Simulation summary

Zr2N2Te [Pnma] / r²SCAN+rVV10 / total spin moment: 0.00 μB per formula unit
Ni3Cu4MnO8 [R-3m] / PBE+U (remark: another spin order may be lower) / total magnetic moment per formula unit: 7.01 μB
orthorhombic FeLaO3 / r²SCAN+U / magnetic moment per formula unit: 0.00 μB
Ba24GaV7O40 [I-4m2] / r²SCAN+U (remark: the magnetic order is undecided) / magnetic moment per formula unit: 0.00 μB
MnPt4Fe5 [P4/mmm] / DFT (r2SCAN) (remark: another spin order may be lower) / net moment: 20.54 μB/formula unit
LuRh2Mn [Fm-3m] / DFT (PBE) / net magnetic moment per formula unit: 4.40 μB
AlAgS2 [Ibam] / r²SCAN+D4 / net moment: 0.00 μB per formula unit
Ge2VO6 [P42/mnm] / r²SCAN+U / net moment: 0.00 μB/formula unit